Computed values

TiZr2MgN (space group P4/mmm, #123) / DFT-r2SCAN / energy above the hull (EAH) 55 meV atom⁻¹ / cohesive energy E_c 5.32 eV per atom / Fermi-level density of states 0.50 per eV per atom / unenhanced Sommerfeld coefficient γ 5.90 mJ/(mol K²) / theoretical density 5.19 g/cm3
indium niobate (InNbO4) (space group C2/m, #12) / DFT-r2SCAN / C_V at 50 K 17.4 J/(mol K) / C_V at 100 K 49.8 J/(mol K) / C_V at 200 K 92.4 J/(mol K) / C_V at 298 K 114.0 J/(mol K) / C_V at 600 K 138.0 J/(mol K) / C_V at 1000 K 145.2 J/(mol K)